rock-salt CaO (Fm-3m); r²SCAN; cell volume (Z = 4) 110.2 Å³
rhombohedral S2W; PBE+D3(BJ); cell volume (hexagonal axes, 9 atoms) 156.2 Å³
orthorhombic MoPt (Pmma); rev-vdW-DF2; cell volume 60.72 Å³; number of atoms in the cell 4
orthorhombic HfN4Nb2Zr (Pmmm); MACE-MPA-0 (machine-learned potential); cell volume 92.29 Å³; number of atoms in the cell 8; volume per atom 11.54 Å³